DFT results

At the r2SCAN meta-GGA level, BiLaO4 (space group P21/c, no. 14) (T = 300 K) shows a median free path ℓ of the phonons that carry heat of 36 nm, a v_median of heat-carrying phonons of 2.4 km/s and a median phonon lifetime (heat-carrying modes) of 13 ps.

According to r²SCAN+U, PdCoMgO4 (space group Imma, no. 74) (T = 300 K) has a median free path ℓ of the phonons that carry heat of 140 nm, a v_median of heat-carrying phonons of 3.4 km/s and a median phonon lifetime (heat-carrying modes) of 34 ps.

According to r²SCAN+U, paramontroseite vanadium(IV) oxide (space group Pnma, no. 62) (T = 300 K) has a median free path ℓ of the phonons that carry heat of 47 nm, a v_median of heat-carrying phonons of 3.6 km/s and a median phonon lifetime (heat-carrying modes) of 8.5 ps.

At the r2SCAN meta-GGA level, trilithium borate (space group P21/c, no. 14) (T = 600 K) shows a median free path ℓ of the phonons that carry heat of 12 nm, a v_median of heat-carrying phonons of 4.1 km/s and a median phonon lifetime (heat-carrying modes) of 2.6 ps.

According to r2SCAN meta-GGA, Li2KAs (space group Pmmn, no. 59) (T = 300 K) has a median free path ℓ of the phonons that carry heat of 14 nm, a v_median of heat-carrying phonons of 2.3 km/s and a median phonon lifetime (heat-carrying modes) of 5.8 ps.

At the r2SCAN meta-GGA level, double perovskite barium indium niobate (T = 600 K) shows a median free path ℓ of the phonons that carry heat of 4.0 nm, a v_median of heat-carrying phonons of 3.1 km/s and a median phonon lifetime (heat-carrying modes) of 2.0 ps.

According to r²SCAN+rVV10, indium(II) sulfide (space group R-3m, no. 166) (T = 300 K) has a median free path ℓ of the phonons that carry heat of 62 nm, a v_median of heat-carrying phonons of 1.8 km/s and a median phonon lifetime (heat-carrying modes) of 35 ps.

According to r²SCAN+U, perovskite samarium manganite (T = 600 K) has a median free path ℓ of the phonons that carry heat of 17 nm, a v_median of heat-carrying phonons of 2.9 km/s and a median phonon lifetime (heat-carrying modes) of 4.8 ps.